* LaOs₂Si₂B (P4/mmm): r2SCAN unit cell volume (6 atoms) 94.44 Å³
* K2ZrSe3 (Cmc21): PBE unit cell volume 807.6 Å³, number of formula units Z 4
* NbSi2 (Cmcm): MS-PBEl unit cell volume (12 atoms) 179.3 Å³
* GeTa₄C₄Sn (P3m1): r2SCAN unit cell volume 158.9 Å³, number of formula units Z 1
* HfWO₅ (P1): PBEsol (remark: doubtful: it relaxed to a cell whose proportions differ from the given one's by over 8%) unit cell volume 95.96 Å³, number of formula units Z 1, volume per atom 13.71 Å³
* SnS (P4/nmm): r2SCAN (remark: doubtful: it relaxed to a cell whose proportions differ from the given one's by over 8%) unit cell volume (Z = 2) 106.9 Å³
* MgSe (Cmc21): LDA unit cell volume 202.6 Å³, number of formula units Z 4
* Ti5CuSb2 (I4/mcm): r2SCAN+rVV10 unit cell volume (32 atoms) 549.1 Å³
* KCu₇W₈O₃₂ (C2): r2SCAN+U unit cell volume 1079 Å³, number of atoms in the cell 96, volume per atom 11.24 Å³
* Au4PdSn3 (Pmm2): PET-MAD-S 1.6 (machine-learned potential) unit cell volume 174.2 Å³, number of formula units Z 1
* Ti₂Au₄Cd₃ (P-3m1): r2SCAN unit cell volume 162.8 Å³, number of atoms in the cell 9
* TiMo₃As₈ (Pm): PET-MAD-S 1.6 (machine-learned potential) unit cell volume (Z = 1) 204.4 Å³